Computed values

Crystal	Symmetry	Case	Functional	Remark	Result
orthorhombic CdZn7Se2Te6	Pmm2	under biaxial strain of +1.6% in the (010) plane	r2SCAN meta-GGA	-	lowest zone-center optical phonon frequency (negative if imaginary) 32.97 cm^-1; mean high-frequency relative permittivity 7.602; directionally averaged long-wavelength refractive index 2.757
BaAg2MnV2O8	P-3	-	r²SCAN+U	-	modulus of elasticity in shear 30.1 GPa; tensile modulus 81.2 GPa; ν 0.35; volumetric mass density 5.43 g/cm^3; bulk modulus B 86.0 GPa; elastic anisotropy (universal index) 0.32
monoclinic Ca2HfNbAs4	P2/m	-	r2SCAN meta-GGA	-	mean atoms-in-molecules (AIM) charge on Ca 1.39 e; mean atoms-in-molecules (AIM) charge on Hf 1.84 e; mean atoms-in-molecules (AIM) charge on Nb 1.46 e; mean atoms-in-molecules (AIM) charge on As -1.52 e
rhombohedral SrNi(CO3)2	R-3	-	r²SCAN+U	-	Weiss constant θ -2.8 K
rhombohedral Ag3Cd3Ga11Te20	R3	-	r²SCAN+rVV10	-	bulk modulus 27 GPa
orthorhombic YInSn	Cmcm	-	r2SCAN meta-GGA	-	N(EF) with SOC 0.53 per eV per atom
TaNbCo4Al6	I4/mmm	on the lattice of TaNbRh4Al6	HSE06 hybrid DFT	-	electronic DOS in a window of about ±0.4 eV centered on the Fermi energy 0.395 states/eV per atom; DOS spin polarization near EF -32.38 %; largest single-site spin moment (m_max) 1.264 Bohr magnetons
orthorhombic LaSc3Pt2	Pmc2_1	-	r2SCAN meta-GGA	-	imaginary part of the interband dielectric function at 0.5 eV 95; imaginary part of the interband dielectric function at 0.75 eV 47; imaginary part of the interband dielectric function at 1 eV 26; imaginary part of the interband dielectric function at 1.25 eV 23; imaginary part of the interband dielectric function at 1.5 eV 25; imaginary part of the interband dielectric function at 2 eV 17
tetragonal Ti3Pt4Bi2Sb2	I-42m	-	r2SCAN meta-GGA	-	modulus of elasticity in shear 44.9 GPa; tensile modulus 120 GPa; ν 0.34; volumetric mass density 10.8 g/cm^3; bulk modulus B 124 GPa; elastic anisotropy (universal index) 0.27
tetragonal NiSn4	P4/mmm	-	r2SCAN meta-GGA	-	dNN(Ni–Sn) 2.70 Å
monoclinic ZrO2	-	Al at the Zr position next to Ca at the Zr position (Al_Zr–Ca_Zr)	HSE06 hybrid DFT	the host may rearrange around Al_Zr–Ca_Zr(+1); a lower state of Al_Zr–Ca_Zr(+1) may be missing; the host may rearrange around Al_Zr–Ca_Zr(0)	(+1/0) thermodynamic transition level above the valence band edge 0.60 eV; (+1/0) thermodynamic transition level below the conduction band edge 4.60 eV
cubic niobium-tin(110) on orthorhombic Ca2Ga2O5(010)	-	-	r²SCAN+rVV10	-	shortest distance across the interface 1.86 Å; interface dipole potential -0.63 eV
orthorhombic La4BiNSe2	Cmcm	-	r²SCAN+rVV10	-	bismuth 6p occupation number per atom 3.8; centre of gravity of the occupied Bi 6p states with respect to the Fermi energy -2.14 eV; nitrogen 2p occupation number per atom 3.8; centre of gravity of the occupied N 2p states with respect to the Fermi energy -2.96 eV; selenium 4p occupation number per atom 4.5; centre of gravity of the occupied Se 4p states with respect to the Fermi energy -4.36 eV
monoclinic Ag2CdGeTe2Se2	C2	under biaxial strain of -0.75% in the (100) plane	evGW0@r²SCAN	-	theoretical lowest direct bandgap 0.607 eV
rhombohedral ZnInAsTe	R3m	hole carriers	r²SCAN+SOC	The undoped crystal's own electrons and holes change the coefficient by 10 μV/K or more up to 10¹⁸ per cm³ at 600 K and up to 10¹⁹ at 900 K, and the second set's often at heavier doping and lower temperature too. Those values hang on the gap, and on giving electrons and holes the same relaxation time. r2SCAN usually makes a gap too narrow. HSE06 gives these bands a gap of 0.81 eV	peak τ-scaled power factor σS²/τ at 600 K under the constraint abs(S) ≥ 100 μV K⁻¹ 18 ×10¹⁰ W/(m K² s); peak τ-scaled power factor σS²/τ at 900 K under the constraint abs(S) ≥ 100 μV K⁻¹ 39 ×10¹⁰ W/(m K² s)
boron silicon aluminum oxide glass (Si/(B+Si+Al) = 0.37, Al/(B+Si+Al) = 0.23)	-	-	r²SCAN with HSE06's shift	a learned potential made the glass	theoretical Tauc bandgap Eg 7.351 eV; optical constant n at 633 nm 1.495